[GGA-PBEsol] AlTi2NbN4 [R3m, #160]: theoretical band gap = 0.00 eV
[r²SCAN] Mg2Pd3Al2 [R-3m, #166]: plasma frequency = 5.61 eV, rms Fermi velocity = 8.64 ×10⁵ m/s, resistivity times mean free path = 13.9 ×10⁻¹⁶ Ω m², lowest plasma frequency = 4.89 eV, highest plasma frequency = 5.94 eV, resistivity times mean free path along best axis = 12.8 ×10⁻¹⁶ Ω m²
[r²SCAN] BeZnSi2As4 [I-4, #82]: lattice thermal conductivity along a at 300 K by the Boltzmann equation in r2SCAN = 40.61 W/(m K), lattice thermal conductivity along b at 300 K by the Boltzmann equation in r2SCAN = 40.61 W/(m K), lattice thermal conductivity along c at 300 K by the Boltzmann equation in r2SCAN = 36.45 W/(m K), free path beyond which half of the heat is carried at 300 K by the Boltzmann equation in r2SCAN = 424.4 nm, mean lattice thermal conductivity with one isotope of each element at 300 K by the Boltzmann equation in r2SCAN = 41.05 W/(m K), share of the heat-carrying phonons' scattering that is by four-phonon collisions at 300 K by the Boltzmann equation in r2SCAN = 7.6 %
[HSE] ordered CdGeAs1.5P0.5 [C2, #5], V(Ge) (remark: further charges may be stable): transition level above valence band (+2/0) = 0.04 eV, transition level below conduction band (+2/0) = 0.78 eV
[r²SCAN] Na3B3O5(OH)2 [Pnma, #62], calculated at 300 K: frequency below which heat is carried (90%) = 145 cm-1
[r2SCAN, against HSE06's band edges] perovskite YGaO3 [Pnma, #62], Al(i): defect's deepest level, from the nearer band edge = 1.59 eV
[r²SCAN] dinickel germanide (Ni2Ge) [P6_3/mmc, #194]: density = 9.14 g/cm³, energy above competing phases = 33 meV/atom, cohesive energy = 4.62 eV/atom, states at Fermi level = 0.60 per eV per atom
[r²SCAN] Cs2K(CO3)2 [C2/m, #12]: quadrupole coupling size (K) = 2.56 MHz, highest NQR line (K) = 1.28 MHz, field gradient Vzz (C) = 2.99 ×10²¹ V/m², field gradient's asymmetry (C) = 0.01